Rb2CeYSe4 in P2/m, No. 10 / r2SCAN+rVV10 / electron DOS mass m_de 1.6 mₑ / N_c at 300 K 5.2e+19 per cm³ / splitting between the lowest CB and the next like-spin CB 0.01 eV / m_dh* 26 mₑ / effective density of states in the valence band at 300 K 3.4e+21 per cm³ / energy separation to the next valence band of the same spin 1.50 eV
K3Ca2USe6 in C2/m / r2SCAN+rVV10 / electron DOS mass m_de 7.0 mₑ / N_c at 300 K 4.6e+20 per cm³ / splitting between the lowest CB and the next like-spin CB 0.00 eV / m_dh* 22 mₑ / effective density of states in the valence band at 300 K 2.6e+21 per cm³ / energy separation to the next valence band of the same spin 0.30 eV
α-cobalt pyrophosphate / r2SCAN+U / electron DOS mass m_de 21 mₑ / N_c at 300 K 2.4e+21 per cm³ / splitting between the lowest CB and the next like-spin CB 0.00 eV / hole eff. mass 14 mₑ / m_dh* 8.6 mₑ / effective density of states in the valence band at 300 K 6.3e+20 per cm³
Sr4N2BrCl in P2/m / r2SCAN / electron DOS mass m_de 0.91 mₑ / N_c at 300 K 2.2e+19 per cm³ / splitting between the lowest and second-lowest conduction bands 0.03 eV / hole eff. mass 15 mₑ / m_dh* 22 mₑ / effective density of states in the valence band at 300 K 2.6e+21 per cm³